First-principles data

Au1 Ge1 P1 in C2 by DFT (r2SCAN) → hole mass (at 16° from c) 0.12 m_e, hole mass (along b) 0.39 m_e, hole mass (at 16° from the normal to the bc plane) 1.4 m_e
Mg<sub>3</sub>(AsO<sub>4</sub>)<sub>2</sub>·8H<sub>2</sub>O in C2/m by r²SCAN+rVV10 → hole mass (at 4° from c) 15 m_e, hole mass (at 4° from the normal to the bc plane) 24 m_e, hole mass (along b) 32 m_e
Cs<sub>2</sub>Co(SO<sub>4</sub>)<sub>2</sub>·6H<sub>2</sub>O in P2<sub>1</sub>/c by r²SCAN+U → hole mass (along a) 34 m_e
Ag4 K2 S3 in C2/m by DFT (r2SCAN) → hole mass (along b) 0.18 m_e, hole mass (along c) 1.4 m_e, hole mass (normal to the bc plane) 5.1 m_e
Ag1 F12 V2 in P-1 by r²SCAN+rVV10 → hole mass (at 10° from [110]) 23 m_e
Br6 Hg2 Sn1 in P-1 by r²SCAN+rVV10 → hole mass (at 18° from [110]) 1.3 m_e, hole mass (at 21° from [1−10]) 1.4 m_e, hole mass (at 16° from the normal to the ab plane) 4.9 m_e
Rb2SrSn2Te4 in C2/m by r²SCAN+rVV10 → hole mass (along b) 0.26 m_e, hole mass (at 9° from a) 0.91 m_e, hole mass (at 9° from the normal to the ab plane) 4.4 m_e
Pa2ICl8 in C2/m by r²SCAN+rVV10 → hole mass (at 4° from c) 9.7 m_e, hole mass (at 4° from the normal to the bc plane) 36 m_e
carbonyl diazide in Pnma by r²SCAN+rVV10 → hole mass (along a) 1.7 m_e, hole mass (along c) 9.2 m_e, hole mass (along b) 12 m_e
olivine cadmium orthogermanate by DFT (r2SCAN) → hole mass (along b) 1.1 m_e, hole mass (along c) 4.2 m_e, hole mass (along a) 7.4 m_e
Cl1 N2 Rb2 in C2/m by r²SCAN+rVV10 → hole mass (at 2° from a) 1.3 m_e, hole mass (along b) 2.0 m_e, hole mass (at 2° from the normal to the ab plane) 12 m_e
rubidium metaphosphate in Pnma by DFT (r2SCAN) → hole mass (along b) 3.6 m_e, hole mass (along c) 13 m_e, hole mass (along a) 14 m_e
Ga1 H2 Na3 O9 P2 in C2/m by DFT (r2SCAN) → hole mass (along b) 27 m_e, hole mass (at 8° from the normal to the ab plane) 35 m_e
Cs3 H8 Rb5 in R-3m by r²SCAN+rVV10 → hole mass (in the ab plane) 0.98 m_e, hole mass (along c) 0.87 m_e
perovskite Mn<sub>2</sub>CrSbO<sub>6</sub> by r²SCAN+U → hole mass (at 27° from a) 2.6 m_e, hole mass (along b) 4.3 m_e, hole mass (at 27° from the normal to the ab plane) 5.1 m_e
Ac1 Am1 O7 Zr2 in Imma by DFT (r2SCAN) → hole mass (along b) 2.2 m_e, hole mass (along a) 45 m_e
scandium niobate in C2/m by DFT (r2SCAN) → hole mass (along b) 4.2 m_e, hole mass (at 16° from the normal to the ab plane) 14 m_e
Cs1 F5 Tl2 Zn1 in I4/mcm by DFT (r2SCAN) → hole mass (in the ab plane) 1.0 m_e
Cd1 Mg1 Se4 Zn2 in I-42m by r²SCAN+rVV10 → hole mass (in the ab plane) 0.78 m_e, hole mass (along c) 0.87 m_e
Tl3HgZn2F9 in P-3m1 by DFT (r2SCAN) → hole mass (in the ab plane) 1.7 m_e, hole mass (along c) 1.9 m_e
Co1 Hg2 K1 O4 in I222 by r²SCAN+U → hole mass (along a) 0.64 m_e, hole mass (along b) 1.8 m_e, hole mass (along c) 4.7 m_e
Br2 C4 K2 N4 Pt1 in P2<sub>1</sub>/c by DFT (r2SCAN) → hole mass (along c) 1.4 m_e, hole mass (along b) 3.2 m_e
Ag6 Mo10 O33 in P-1 by DFT (r2SCAN) → hole mass (at 14° from [11−1]) 2.9 m_e, hole mass (at 23° from [011]) 7.5 m_e, hole mass (at 29° from [1−10]) 24 m_e
Ca1 F6 Sr1 Zn1 in P-31c by DFT (r2SCAN) → hole mass (in the ab plane) 20 m_e, hole mass (along c) 12 m_e
RbKTl2Te2 in P-3m1 by r²SCAN+rVV10 → hole mass (in the ab plane) 0.48 m_e, hole mass (along c) 0.78 m_e
C<sub>7</sub>H<sub>14</sub>Ag<sub>2</sub>N<sub>4</sub>S<sub>2</sub> in P-1 by r²SCAN+rVV10 → hole mass (at 4° from a) 1.6 m_e, hole mass (at 5° from the normal to the ac plane) 23 m_e
Cs4OBr2 in I4/mmm by r²SCAN+rVV10 → hole mass (in the ab plane) 0.73 m_e
calcium acetylide-III by DFT (r2SCAN) → hole mass (at 6° from c) 2.5 m_e, hole mass (at 6° from the normal to the bc plane) 3.8 m_e, hole mass (along b) 8.7 m_e
F2 Nb1 Rb5 S4 in Amm2 by r²SCAN+rVV10 → hole mass (along b) 2.8 m_e, hole mass (along c) 12 m_e
F6 Mg1 Ni1 Rb2 in P4/mmm by r²SCAN+U → hole mass (in the ab plane) 42 m_e, hole mass (along c) 8.5 m_e
Cl4 Nb1 O1 Tl1 in C2 by r²SCAN+rVV10 → hole mass (at 4° from c) 0.39 m_e, hole mass (along b) 1.6 m_e, hole mass (at 4° from the normal to the bc plane) 2.4 m_e
CaAcSnN3 in Pmmn by DFT (r2SCAN) → hole mass (along b) 0.26 m_e, hole mass (along a) 2.2 m_e, hole mass (along c) 19 m_e